Computed values

1. TaSbO5 (space group Cmcm): DFT-PBE formation energy per atom -1.9 eV per atom